Calculated properties

compound	symmetry	functional	result
(PF3)(NH3)	Cm, no. 8	r2SCAN+D4	unit cell volume (Z = 2) 201.0 Å³; volume per atom 12.56 Å³
MgSb5	P-3m1, no. 164	r2SCAN+rVV10	unit cell volume 1750 Å³; number of formula units Z 10